DFT results

DFT (r2SCAN) gives MoAl12 in Im-3 a mean atoms-in-molecules (AIM) charge on Mo of -3.89 e and a mean atoms-in-molecules (AIM) charge on Al of 0.32 e.
DFT (r2SCAN) predicts that orthorhombic Y$_6$PdZn$_5$ in No. 71 has a mean atoms-in-molecules (AIM) charge on Y of 1.51 e, a mean atoms-in-molecules (AIM) charge on Pd of -1.99 e and a mean atoms-in-molecules (AIM) charge on Zn of -1.42 e.
DFT (r2SCAN) predicts that NiIr5Zn6 in Cmmm has a mean atoms-in-molecules (AIM) charge on Ni of 0.01 e, a mean atoms-in-molecules (AIM) charge on Ir of -0.68 e and a mean atoms-in-molecules (AIM) charge on Zn of 0.57 e.
r2SCAN+rVV10 gives K2Ba2USe6 in C2/m a mean atoms-in-molecules (AIM) charge on K of 0.81 e, a mean atoms-in-molecules (AIM) charge on Ba of 1.43 e, a mean atoms-in-molecules (AIM) charge on U of 2.03 e and a mean atoms-in-molecules (AIM) charge on Se of -1.09 e.
r2SCAN+rVV10 predicts that monoclinic NaTl$_2$AcBr$_6$ in No. 14 has a mean atoms-in-molecules (AIM) charge on Na of 0.88 e, a mean atoms-in-molecules (AIM) charge on Tl of 0.70 e, a mean atoms-in-molecules (AIM) charge on Ac of 2.16 e and a mean atoms-in-molecules (AIM) charge on Br of -0.74 e.
DFT (r2SCAN) predicts that triclinic Sr$_2$RhIrO$_8$ in No. 2 has a mean atoms-in-molecules (AIM) charge on Sr of 1.67 e, a mean atoms-in-molecules (AIM) charge on Rh of 1.75 e, a mean atoms-in-molecules (AIM) charge on Ir of 2.43 e and a mean atoms-in-molecules (AIM) charge on O of -0.94 e.
r2SCAN+rVV10 gives C4H8Br4STe in P-1 a mean atoms-in-molecules (AIM) charge on C of -0.04 e, a mean atoms-in-molecules (AIM) charge on H of 0.05 e, a mean atoms-in-molecules (AIM) charge on Te of 1.39 e, a mean atoms-in-molecules (AIM) charge on S of -0.03 e and a mean atoms-in-molecules (AIM) charge on Br of -0.41 e.
DFT (r2SCAN) gives tetragonal Cu$_2$ZnGaS$_4$ in No. 121 a mean atoms-in-molecules (AIM) charge on Cu of 0.61 e, a mean atoms-in-molecules (AIM) charge on Zn of 0.95 e, a mean atoms-in-molecules (AIM) charge on Ga of 1.30 e and a mean atoms-in-molecules (AIM) charge on S of -0.87 e.
r2SCAN+rVV10 predicts that trigonal RbAgNbBr$_6$ in No. 163 has a mean atoms-in-molecules (AIM) charge on Rb of 0.86 e, a mean atoms-in-molecules (AIM) charge on Ag of 0.54 e, a mean atoms-in-molecules (AIM) charge on Nb of 1.98 e and a mean atoms-in-molecules (AIM) charge on Br of -0.56 e.
r2SCAN+rVV10 predicts that Rb3BAsP in Cc has a mean atoms-in-molecules (AIM) charge on Rb of 0.77 e, a mean atoms-in-molecules (AIM) charge on B of -0.74 e, a mean atoms-in-molecules (AIM) charge on As of -1.03 e and a mean atoms-in-molecules (AIM) charge on P of -0.54 e.
DFT (r2SCAN) gives cubic NpRu$_2$ in No. 227 a mean atoms-in-molecules (AIM) charge on Np of 1.20 e and a mean atoms-in-molecules (AIM) charge on Ru of -0.60 e.
DFT (r2SCAN) gives orthorhombic Sr$_2$Zn$_5$Sn$_3$ in No. 72 a mean atoms-in-molecules (AIM) charge on Sr of 1.39 e, a mean atoms-in-molecules (AIM) charge on Zn of -0.16 e and a mean atoms-in-molecules (AIM) charge on Sn of -0.66 e.
DFT (r2SCAN) predicts that rhombohedral ScMgPd$_4$In$_2$ in No. 166 has a mean atoms-in-molecules (AIM) charge on Sc of 1.64 e, a mean atoms-in-molecules (AIM) charge on Mg of 1.61 e, a mean atoms-in-molecules (AIM) charge on Pd of -1.00 e and a mean atoms-in-molecules (AIM) charge on In of 0.37 e.
DFT (r2SCAN) gives orthorhombic Y$_3$Ge$_5$ a mean atoms-in-molecules (AIM) charge on Y of 1.63 e and a mean atoms-in-molecules (AIM) charge on Ge of -0.98 e.
DFT (r2SCAN) gives orthorhombic LaPd$_2$P in No. 63 a mean atoms-in-molecules (AIM) charge on La of 1.63 e, a mean atoms-in-molecules (AIM) charge on Pd of -0.53 e and a mean atoms-in-molecules (AIM) charge on P of -0.58 e.
DFT (r2SCAN) predicts that cubic La$_6$Mg$_{23}$Ru in No. 225 has a mean atoms-in-molecules (AIM) charge on La of 1.08 e, a mean atoms-in-molecules (AIM) charge on Mg of -0.15 e and a mean atoms-in-molecules (AIM) charge on Ru of -1.87 e.